PET-OMat-S (machine-learned potential) gives tetragonal La$_{2}$PdZn (space group P4/mmm) a volume of the unit cell of 103.6 Å³, a number of formula units Z of 1 and a volume per atom of 25.90 Å³.

r2SCAN+rVV10 gives monoclinic HgI$_{3}$ (space group C2) a volume of the unit cell (16 atoms) of 646.7 Å³ and a volume per atom of 40.42 Å³.

N12 gives cubic potassium hexachloromanganate(IV) (K$_{2}$MnCl$_{6}$) (space group Fm-3m) a cell volume (36 atoms) of 926.8 Å³.

MACE-MPA-0 (machine-learned potential) predicts that BaPaO3 (space group Pm-3m) has a volume of the conventional unit cell (5 atoms) of 90.03 Å³.